First-principles data

With r2SCAN+U, we obtain for VCuLi2O4 (I-42m, tetragonal) a bulk modulus K of 87 GPa.
With r2SCAN with HSE06 band edges, we obtain for a P antisite on the Al site in Al2InP3 (Cc, monoclinic) (4a site at (0.0, 0.42, 1)) a free-to-bound emission linewidth at room temperature (hole capture in charge state +1) of 0.32 eV.
With DFT (PBEsol), we obtain for NaBiTi2O6 (P4mm) (remark: doubtful: two programs disagree under PBEsol) a static k value of 51. Experimentally, Bi0.5Na0.5TiO3 (alloy, perovskite, rhombohedral, R3c) has a static permittivity of 705 (ceramic, 298 K, at 100 kHz, 95% dense, LCR meter).
Calculations on γ-magnesium orthogermanate with DFT (r2SCAN) yield a position of the strongest Raman peak of 771 1/cm, a % of total integrated Raman intensity in the dominant peak of 62, a Raman scattering efficiency of the most intense mode of 97 ×10⁻⁹ per cm per sr, a total Raman scattering efficiency of 160 ×10⁻⁹ per cm per sr and a mean ε∞ of 3.17.